Computed values

HfO6SiSr2 (space group Fm-3m, cubic); G₀W₀@r2SCAN (with r2SCAN's spin-orbit coupling added); calculated least direct gap by G0W0 with spin-orbit coupling: 6.77 eV; calculated excess of the least direct gap over the band gap by G0W0 with spin-orbit coupling: 0.00 eV
BaBi2O4 (space group C2/m); G₀W₀@r2SCAN (with r2SCAN's spin-orbit coupling added); calculated least direct gap by G0W0 with spin-orbit coupling: 4.05 eV; calculated excess of the least direct gap over the band gap by G0W0 with spin-orbit coupling: 0.03 eV
AgInMg2Te4 (space group I-42m, tetragonal); G₀W₀@r2SCAN (with r2SCAN's spin-orbit coupling added); calculated least direct gap by G0W0 with spin-orbit coupling: 2.14 eV; calculated excess of the least direct gap over the band gap by G0W0 with spin-orbit coupling: 0.00 eV
Ag2GaInTe4 (space group I-4, tetragonal); G₀W₀@r2SCAN (with r2SCAN's spin-orbit coupling added); calculated least direct gap by G0W0 with spin-orbit coupling: 0.93 eV; calculated excess of the least direct gap over the band gap by G0W0 with spin-orbit coupling: 0.00 eV